We ran HSE06 on monoclinic Cr5 S8 in C2/m, monoclinic (remark: not the ground state) and found that its DOS within ~0.4 eV of E_F is 0.122 states/eV per atom, its spin polarization near E_F is 87.05 % and its largest local magnetic moment (spin contribution) is 3.017 μB.

We ran r²SCAN+rVV10 on hexagonal Am1 Rb1 S2 in P6_3/mmc, hexagonal and found that its V/N is 28 Å³ per atom.

We ran r2SCAN on tetragonal Ga1 La1 Ni2 P1 in P4/nmm, tetragonal and found that its EFG V_zz (La) is 6.27 ×10²¹ V/m², its EFG asymmetry parameter η at the La site is 0.00, its absolute value of eQV_zz/h at the lanthanum nucleus is 31.2 MHz, its La NQR frequency ν_NQR (highest line) is 6.69 MHz, its EFG V_zz (Ga) is -3.35 ×10²¹ V/m² and its EFG asymmetry parameter η at the Ga site is 0.00.

We ran HSE06 with spin–orbit coupling on mobile electrons in orthorhombic Cu1 Ga1 O4 Pt1 in Imma, orthorhombic and found that its highest power factor normalised by the relaxation time at room temperature is 11 ×10¹⁰ W/(m K² s), its highest power factor normalised by the relaxation time at 600 K is 31 ×10¹⁰ W/(m K² s) and its highest power factor normalised by the relaxation time at 900 K is 48 ×10¹⁰ W/(m K² s).

When Ag2HgICl3 in Cm is calculated with r²SCAN+rVV10, the m*_DOS (electrons) is 0.41 m0, the CB effective density of states at room temperature is 6.7e+18 cm⁻³, the CB1–CB2 separation is 1.80 eV, the hole mass is 1.9 m0, the valence-band density-of-states effective mass is 4.9 m0 and the N_v at room temperature is 2.7e+20 cm⁻³.

When monoclinic Mo1 Se6 V1 W1 in Cm, monoclinic is calculated with r²SCAN+D3(BJ), the calculated band gap is 0.0 eV.

When monoclinic Au2 O11 Se4 in C2/c, monoclinic is calculated with r2SCAN, the electron Fröhlich parameter α_e is 2.38, the conduction-band polaron binding energy is 115 meV and the average ħω_LO is 47 meV.

We ran r2SCAN on cubic La1 Mg1 Rh4 in F-43m, cubic and found that its G is 40.3 GPa, its elastic modulus is 111 GPa, its ν is 0.38, its ρ is 9.06 g cm⁻³, its incompressibility K is 151 GPa and its elastic anisotropy index Aᵁ is 0.47.

We ran r2SCAN on Y6CSe3S2 in C2/m and found that its ħω_p (intraband, unscreened) is 3.80 eV, its smallest eigenvalue of the unscreened plasma frequency tensor is 3.14 eV, its lowest plasmon frequency is 2.15 eV, its transparency window width above the plasmon energy is 0.00 eV, its quasi-static Q_LSPR (−ε_1/ε_2) at 633 nm is 0.37 and its absorptance averaged over the solar spectrum in the opaque limit is 53 %.

When orthorhombic In4 Pt2 Th5(401) in Pbam, orthorhombic is calculated with r2SCAN, the workfunction is 3.4 eV.

When tetragonal Au3 Ni1 in P4/mmm, tetragonal is calculated with r2SCAN, the Ni 3d PDOS at E_F (states/eV/Ni atom) is 0.42 and the Au 5d PDOS at E_F (states/eV/Au atom) is 0.036.

We ran r²SCAN with spin–orbit coupling on mobile electrons in tetragonal Ga2 Ge1 Te1 in I-42d, tetragonal (remark: The undoped crystal's own electrons and holes change the coefficient by 10 μV/K or more up to 10¹⁸ per cm³ at 900 K, and the second set's often at heavier doping and lower temperature too. Those values hang on the gap, and on giving electrons and holes the same relaxation time. r2SCAN usually makes a gap too narrow. HSE06 gives these bands a gap of 1.00 eV) and found that its Seebeck coefficient (1e+18 cm⁻³ doping, 900 K) is -481 uV/K, its Seebeck coefficient (1e+19 cm⁻³ doping, 900 K) is -368 uV/K and its Seebeck coefficient (1e+20 cm⁻³ doping, 900 K) is -213 uV/K.